Computed values

## Ca2MnTaO6 (P21/m), at 300 K
r²SCAN+U results
lattice thermal conductivity within one 100 nm grain (a): 3.4 W/(m K)
lattice thermal conductivity within one 100 nm grain (b): 4.3 W/(m K)
lattice thermal conductivity within one 100 nm grain (c): 3.2 W/(m K)

## MgInCrO$_4$ (P4$_1$22), 600 K
r²SCAN+U results
lattice thermal conductivity within one 100 nm grain (a): 6.3 W/(m K)
lattice thermal conductivity within one 100 nm grain (b): 6.3 W/(m K)
lattice thermal conductivity within one 100 nm grain (c): 7.0 W/(m K)

## Y$_2$MnCrO$_6$ (P2$_1$/c), 300 K
r²SCAN+U results
lattice thermal conductivity within one 100 nm grain (a): 4.9 W/(m K)
lattice thermal conductivity within one 100 nm grain (b): 5.0 W/(m K)
lattice thermal conductivity within one 100 nm grain (c): 4.8 W/(m K)

## MgPdTeO$_6$ (P$\bar{3}$1c), 300 K
r2SCAN results
lattice thermal conductivity within one 100 nm grain (a): 13 W/(m K)
lattice thermal conductivity within one 100 nm grain (b): 13 W/(m K)
lattice thermal conductivity within one 100 nm grain (c): 4.1 W/(m K)

## KBaB5O9 (P21/c), at 300 K
r2SCAN results
lattice thermal conductivity within one 100 nm grain (a): 2.0 W/(m K)
lattice thermal conductivity within one 100 nm grain (b): 1.3 W/(m K)
lattice thermal conductivity within one 100 nm grain (c): 0.76 W/(m K)

## Na$_4$Ag$_2$AsP (Amm2), 300 K
r2SCAN results
lattice thermal conductivity within one 100 nm grain (a): 1.4 W/(m K)
lattice thermal conductivity within one 100 nm grain (b): 0.98 W/(m K)
lattice thermal conductivity within one 100 nm grain (c): 1.0 W/(m K)

## CaNb$_2$O$_6$ (C2/m), 300 K
r2SCAN results
lattice thermal conductivity within one 100 nm grain (a): 3.9 W/(m K)
lattice thermal conductivity within one 100 nm grain (b): 7.3 W/(m K)
lattice thermal conductivity within one 100 nm grain (c): 3.1 W/(m K)

## MnHfBr$_6$ (P$\bar{3}$1c), 300 K
r²SCAN+U+rVV10 results
lattice thermal conductivity within one 100 nm grain (a): 1.0 W/(m K)
lattice thermal conductivity within one 100 nm grain (b): 1.0 W/(m K)
lattice thermal conductivity within one 100 nm grain (c): 0.37 W/(m K)